WMoS2Se2 (space group P3m1) by r2SCAN+rVV10 -> volume of the conventional unit cell (12 atoms) 231.9 Å³, volume per atom 19.33 Å³
triclinic C6H10ClNO2 (space group P-1, no. 2) by r2SCAN+D3(BJ) -> volume of the conventional unit cell 363.0 Å³, number of atoms in the cell 40
rhombohedral La16Bi15GaO48 (lanthanum bismuth gallium oxide) (space group R3, no. 146) by B3LYP -> volume of the conventional unit cell (hexagonal axes, Z = 3) 4826 Å³
rhombohedral ordered SnSi1.5Ge0.5C2 (space group R3m, no. 160) by rev-vdW-DF2 -> volume of the conventional unit cell (hexagonal axes, 30 atoms) 445.0 Å³, volume per atom 14.83 Å³